First-principles data

## CsW4S8 (P-1)
r2SCAN+rVV10 results
unit cell volume: 318.2 Å³
number of atoms in the cell: 13

## fluorite-type platinum dialuminide
PET-MAD-S 1.6 (machine-learned potential) results
unit cell volume: 206.9 Å³
number of atoms in the cell: 12

## Ti4AlCO2 (P6_3/mmc)
r2SCAN results
unit cell volume (16 atoms): 183.4 Å³

## Cu2Au6Ge (C2/m)
r2SCAN results
unit cell volume: 292.9 Å³
number of formula units Z: 2

## KNi3TeO8 (R-3)
r2SCAN+U results
unit cell volume (hexagonal axes, 39 atoms): 572.9 Å³
volume per atom: 14.69 Å³

## Ta3V2W (Cmmm)
r2SCAN results
unit cell volume: 392.6 Å³
number of formula units Z: 4

## perovskite strontium tantalum oxynitride (I4/mcm)
HSE06 results
unit cell volume (20 atoms): 257.6 Å³

## Zr4N4AtI3 (Amm2)
PET-MAD-S 1.6+D3(BJ) (machine-learned potential) results
unit cell volume (24 atoms): 585.4 Å³
volume per atom: 24.39 Å³

## CaInN (P4/nmm)
r2SCAN results
unit cell volume (Z = 2): 109.6 Å³
volume per atom: 18.26 Å³

## CsKPtSe2 (Imm2)
r2SCAN+rVV10 results
unit cell volume (Z = 2): 294.6 Å³
volume per atom: 29.46 Å³

## Zr3Ni4Sb4 (I-42m)
r2SCAN results
unit cell volume: 442.2 Å³
number of atoms in the cell: 22
volume per atom: 20.10 Å³

## CaAuZn2Sn (I4mm)
HSE06 results
unit cell volume: 218.5 Å³
number of formula units Z: 2
volume per atom: 21.85 Å³